Calculated properties

Q: What does r²SCAN give for hexagonal Sc10Ge3Si3 in P-62m?
A: The plasma energy is 1.67 eV, the √⟨v_F²⟩ is 1.93 ×10⁵ m/s, the resistivity–mean free path product (ρλ) is 36.6 ×10⁻¹⁶ Ω m², the smallest principal plasma frequency is 1.54 eV, the maximum Drude plasma frequency is 1.72 eV and the ρ × λ (best axis) is 36.4 ×10⁻¹⁶ Ω m².

Q: What does r²SCAN give for orthorhombic Ti3VPd in Ima2?
A: The average V spin magnetic moment within the atomic sphere is 0.30 μ_B.